{"formula": "beryllium nickel iron oxide (Be2NiFeO4)", "sg": "P-3m1", "xc": "r2SCAN+U", "G [GPa]": 100, "Young's modulus [GPa]": 254}
{"formula": "rubidium manganese chromium oxide (RbMn3CrO8)", "sg": "P2/m", "xc": "r2SCAN+rVV10", "G [GPa]": 33, "Young's modulus [GPa]": 83}
{"formula": "potassium gadolinium platinum boride (KGdPt6B2)", "sg": "P6/mmm", "xc": "r2SCAN", "G [GPa]": 31, "Young's modulus [GPa]": 76}
{"formula": "LaNi2Zn3", "sg": "P6/mmm", "xc": "PBE", "G [GPa]": 37.9, "Young's modulus [GPa]": 100}
{"formula": "ScBrCl4", "sg": "C2/c", "xc": "r2SCAN+rVV10", "G [GPa]": 6.1, "Young's modulus [GPa]": 15.6}
{"formula": "Pd4CuZn3 intermetallic", "sg": "P4/mmm", "case": "NM calculation", "xc": "r2SCAN", "G [GPa]": 54, "Young's modulus [GPa]": 146}
{"formula": "cubic perovskite KNbO3", "xc": "PBE", "G [GPa]": 114, "Young's modulus [GPa]": 281}
{"formula": "Zr2BS", "sg": "R-3m", "xc": "r2SCAN", "G [GPa]": 102, "Young's modulus [GPa]": 248}
{"formula": "NaLi4F5", "sg": "I4/m", "xc": "r2SCAN", "G [GPa]": 48.6, "Young's modulus [GPa]": 118}
{"formula": "LiVIr2", "sg": "Fm-3m", "xc": "r2SCAN", "G [GPa]": 130, "Young's modulus [GPa]": 332}
{"formula": "lanthanum silver bismuth antimonide (LaAgBiSb)", "sg": "P4/nmm", "xc": "r2SCAN", "G [GPa]": 25, "Young's modulus [GPa]": 66}
{"formula": "CsCdSbTe3", "sg": "Cmcm", "xc": "r2SCAN+rVV10", "G [GPa]": 15, "Young's modulus [GPa]": 36}